Al2NiSi (space group P6_3/mmc) | PBEsol+DMFT | Sommerfeld coefficient γ 4.292 mJ/(mol K²)
TiN (space group P-6m2), with the lattice vectors of MoN | PBEsol+DMFT | Sommerfeld coefficient γ 8.962 mJ/(mol K²); vs measured: unstrained TiN (Fm-3m): Sommerfeld coefficient 2.5 mJ/(mol K²) (low-temperature specific heat)
Ta3V2 (space group I4/mmm) | PBEsol+DMFT | Sommerfeld coefficient γ 23.185 mJ/(mol K²)
HfPtNiIn(110) surface (space group F-43m), t_film = 4.5 Å | PBEsol+DMFT | Sommerfeld coefficient γ 8.652 mJ/(mol K²)
Pt2Pd3Ni3 (space group Pmmm), with the lattice vectors of Fe2Pd3Ni3 | PBEsol+DMFT | Sommerfeld coefficient γ 53.064 mJ/(mol K²)
PtCoAl (space group C2/m) | PBEsol+DMFT | Sommerfeld coefficient γ 22.638 mJ/(mol K²)
FeN (space group I4/mmm) | PBEsol+DMFT | Sommerfeld coefficient γ 65.76 mJ/(mol K²)
NiIr2Si2 (space group P-3m1) | PBEsol+DMFT | Sommerfeld coefficient γ 8.235 mJ/(mol K²)
Ru2NiAl2 (space group I4mm), +2.4% [001] uniaxial strain | PBEsol+DMFT | Sommerfeld coefficient γ 14.715 mJ/(mol K²)
Ru2Co2NiAl5 (space group Amm2) | PBEsol+DMFT | Sommerfeld coefficient γ 9.87 mJ/(mol K²)
ThCr2Si2-type SrCo2Si2 | PBEsol+DMFT | Sommerfeld coefficient γ 5.580 mJ/(mol K²)
BaSrCuO2Se (space group I4/mmm), under biaxial strain of +0.5% in the (001) plane | PBEsol+DMFT | Sommerfeld coefficient γ 5.010 mJ/(mol K²)
HfTiSe2Te2 (space group P3m1), with the lattice vectors of HfZrSe2Te2 | PBEsol+DMFT (remark: doubtful: differences from other cells or methods may come from unequal k-meshes, smearings or other settings) | Sommerfeld coefficient γ 1.728 mJ/(mol K²)
Ta2NiS4 (space group P-3m1) | PBEsol+DMFT | Sommerfeld coefficient γ 21.826 mJ/(mol K²)
ZrFe6Ge4Si2 (space group P6/mmm) | PBEsol+DMFT | Sommerfeld coefficient γ 167.7 mJ/(mol K²)
SrNiSiN(100) surface (space group P4/nmm), t_film = 3.7 Å | PBEsol+DMFT | Sommerfeld coefficient γ 3.156 mJ/(mol K²)